DFT results

| Compound | Symmetry | Method | Result |
|---|---|---|---|
| KLa₂PtO₅ (potassium lanthanum platinum oxide) | P4/mbm | r2SCAN | V_zz(K) -2.07 ×10²¹ V/m²; potassium electric field gradient (EFG) asymmetry parameter 0.00; magnitude of C_Q(K) 3.02 MHz; max. NQR freq. (K) 1.51 MHz; V_zz(La) 11.8 ×10²¹ V/m²; lanthanum electric field gradient (EFG) asymmetry parameter 0.28 |
| LiYbAlCl₆ (lithium ytterbium aluminum chloride) | P-31c | r2SCAN | V_zz(Li) 0.008 ×10²¹ V/m²; lithium electric field gradient (EFG) asymmetry parameter 0.00; magnitude of C_Q(Li) 0.0074 MHz; max. NQR freq. (Li) 0.0037 MHz; V_zz(Yb) -3.14 ×10²¹ V/m²; ytterbium electric field gradient (EFG) asymmetry parameter 0.00 |
| intermetallic La₂MgCo₂ | Immm | r2SCAN | V_zz(La) 6.60 ×10²¹ V/m²; lanthanum electric field gradient (EFG) asymmetry parameter 0.51; magnitude of C_Q(La) 32.9 MHz; max. NQR freq. (La) 6.85 MHz; V_zz(Mg) 1.91 ×10²¹ V/m²; magnesium electric field gradient (EFG) asymmetry parameter 0.51 |
| intermetallic Zr₅RuRh₂ | Pbam | r2SCAN | V_zz(Ru) -2.71 ×10²¹ V/m²; ruthenium electric field gradient (EFG) asymmetry parameter 0.16; magnitude of C_Q(Ru) 30.1 MHz; max. NQR freq. (Ru) 8.99 MHz; V_zz(Rh) -2.36 ×10²¹ V/m²; rhodium electric field gradient (EFG) asymmetry parameter 0.37 |